{"formula": "monoclinic Li₂LaSbSe₄", "sg": "C2", "xc": "r2SCAN", "ρ_calc [g/cc]": 4.80, "decomposition energy (negative if stable) [meV atom⁻¹]": 19, "E_coh [eV atom⁻¹]": 3.81}
{"formula": "trigonal Ni₄Hf₄S₁₁", "sg": "P3̄m1", "xc": "r2SCAN", "ρ_calc [g/cc]": 5.59, "decomposition energy (negative if stable) [meV atom⁻¹]": 47, "E_coh [eV atom⁻¹]": 5.28, "density of states at the Fermi level [per eV per atom]": 0.28}
{"formula": "monoclinic As₂SeS", "sg": "P2₁", "xc": "r²SCAN+rVV10", "ρ_calc [g/cc]": 4.14, "decomposition energy (negative if stable) [meV atom⁻¹]": 20, "E_coh [eV atom⁻¹]": 3.09}
{"formula": "orthorhombic NpOsIr", "sg": "Imma", "xc": "PBE", "ρ_calc [g/cc]": 19.11, "decomposition energy (negative if stable) [meV atom⁻¹]": 24, "E_coh [eV atom⁻¹]": 7.17, "density of states at the Fermi level [per eV per atom]": 2.41}